Calculated properties

[DFT-r2SCAN] La2RhGa7 [P-4m2]: conventional cell volume = 197.2 Å³, number of formula units Z = 1, volume per atom = 19.72 Å³
[DFT (LDA)] ZnHg3S4 [R3m]: cell volume V (hexagonal axes) = 555.8 Å³, number of formula units Z = 3, volume per atom = 23.16 Å³
[PET-OMat-S (machine-learned potential)] B2 CoAl [Pm-3m]: cell volume V = 23.18 Å³, number of formula units Z = 1, volume per atom = 11.59 Å³
[DFT-r2SCAN] MgGaO(BO3) [Pnma]: unit cell volume (Z = 4) = 262.6 Å³
[r2SCAN+rVV10] K2TlAs5S9 [P1]: unit-cell volume = 453.7 Å³, number of formula units Z = 1
[DFT-PBEsol] Sr4SnAs [Cmcm]: unit cell volume = 826.9 Å³, number of formula units Z = 4
[DFT-PBE] Pd2V2GeSi3 [Pm]: unit cell volume = 119.6 Å³, number of formula units Z = 1
[DFT-r2SCAN] Fe3CoGa [Cm]: unit cell volume = 238.8 Å³, number of atoms in the cell = 20
[r2SCANh] La8Ti7TcSb8O48 [P312]: cell volume V = 977.0 Å³, number of formula units Z = 1
[rigid-ion Morse (force field)] Sr3ZrSn2O9 [P4/mmm]: volume of the unit cell = 207.0 Å³, number of formula units Z = 1
[MACE-MPA-0 (machine-learned potential)] Sn2Si4C3Ge3 [Pmm2]: unit cell volume = 211.7 Å³, number of formula units Z = 1
[DFT (LDA)] HfNb3S8 [C2/m]: unit-cell volume (24 atoms) = 437.5 Å³
[DFT-PBEsol] Zn3Cd5Se4Te4 [Cm]: volume of the conventional unit cell = 921.1 Å³, number of atoms in the cell = 32
[rev-vdW-DF2] Hf2PtS2Se4 [Cm]: volume of the unit cell = 413.3 Å³, number of atoms in the cell = 18
[rev-vdW-DF2] Cr2OTeCl2 [Pmm2]: cell volume (Z = 1) = 134.0 Å³
[optB88-vdW] alpha-SnO [P4/nmm]: unit-cell volume = 76.80 Å³, number of atoms in the cell = 4
[BEEF-vdW] LiS8 [C2/m]: unit-cell volume = 406.9 Å³, number of formula units Z = 2
[EAM (force field)] ZrCoNi [Cmcm]: volume of the unit cell = 169.2 Å³, number of formula units Z = 4
[PET-OMAD-S (machine-learned potential)] Ge3Si [P3m1]: volume of the unit cell = 175.7 Å³, number of atoms in the cell = 8
[PET-MAD-S 1.6 (machine-learned potential)] HfTaNb4B8 [C2/m]: conventional cell volume (Z = 2) = 297.4 Å³
[r2SCAN+D4] Sb2Te3 [Cmcm]: unit cell volume = 628.4 Å³, number of atoms in the cell = 20, volume per atom = 31.42 Å³
[DFT-r2SCAN] Sc5Mg2Ag2Zn [P4/mbm]: volume of the conventional unit cell = 442.4 Å³, number of atoms in the cell = 20
[DFT-PBEsol] Sr3PbO4 [Pm-3m]: unit cell volume = 135.3 Å³, number of atoms in the cell = 8
[DFT (LDA)] Cs2ZnSiTe4 [I-42m]: cell volume (Z = 2) = 546.1 Å³